Computed values

We ran DFT (r2SCAN) on Nb8TaW3 (C2/m) and found that its unit cell volume is 417.4 Å³ and its number of formula units Z is 2.
We ran DFT (r2SCAN) on SrCd3 (P6_3/mmc, no. 194) and found that its unit cell volume (8 atoms) is 220.6 Å³ and its volume per atom is 27.57 Å³.
We ran r2SCAN+D3(BJ) on Se (P3221) and found that its unit-cell volume (9 atoms) is 256.2 Å³.
When Zr3PtGa5 (P-62m, no. 189) is calculated with SCAN+rVV10, the volume of the unit cell is 153.2 Å³ and the number of formula units Z is 1.
When VSbO4 (I4_1md, no. 109) is calculated with PBE+U, the conventional cell volume is 274.6 Å³, the number of formula units Z is 4 and the volume per atom is 11.44 Å³.
When BeZn2SeTe2 (P63mc) is calculated with DFT (r2SCAN), the unit cell volume is 295.6 Å³ and the number of formula units Z is 2.
We ran DFT-PBEsol on WGeSi (Fdd2, no. 43) and found that its unit cell volume (Z = 8) is 339.8 Å³.
We ran r2SCAN+U on CoMnF6 (R-3) and found that its unit-cell volume (hexagonal axes, Z = 3) is 284.4 Å³.
When SrIrRh2Ga4 (R-3m, no. 166) is calculated with DFT (r2SCAN), the volume of the unit cell (hexagonal axes, Z = 3) is 428.7 Å³.
We ran r2SCANh on K3Ta3O6(BO3)2 (P-62m, no. 189) and found that its unit-cell volume (Z = 1) is 260.2 Å³ and its volume per atom is 13.01 Å³.
We ran AM05+U on LiZnBN2 (I-4m2, no. 119) and found that its volume of the conventional unit cell (10 atoms) is 114.7 Å³.
When Pb6Sn2Te5S3 (Cm, no. 8) is calculated with DFT (r2SCAN), the cell volume V is 1032 Å³ and the number of formula units Z is 2.
We ran DFT (r2SCAN) on TiCu3 (P4/nmm, no. 129) and found that its volume of the conventional unit cell is 102.7 Å³ and its number of formula units Z is 2.
We ran hybrid DFT (HSE06) on Sr6TeS4Se (C2/m, no. 12) and found that its cell volume is 713.0 Å³, its number of atoms in the cell is 24 and its volume per atom is 29.71 Å³.
We ran DFT (r2SCAN) on PtPdNi2Si4 (Pm) and found that its volume of the conventional unit cell (8 atoms) is 107.2 Å³.
When RuSn2 (I4/mcm, no. 140) is calculated with r2SCAN+rVV10, the cell volume is 232.2 Å³ and the number of formula units Z is 4.